Ge₀.₉₃₃Hg₀.₀₆₇Te (space group R3m), disordered solid solution by r2SCAN+rVV10 -> alloy formation energy relative to the end members 4.6 meV per atom, ΔH_mix/[x(1 − x)] 0.147 eV per shared site, density 6.37 g/cm³, volume expansion relative to Vegard's rule 0.1 %